Computed values

According to DFT-PBEsol, MnZnTe2 [No. 115] has a volume of the conventional unit cell (Z = 1) of 113.7 Å³.

At the PET-OMat-S (machine-learned potential) level, TaW2N3 [No. 187] shows a volume of the conventional unit cell of 63.50 Å³ and a number of formula units Z of 1.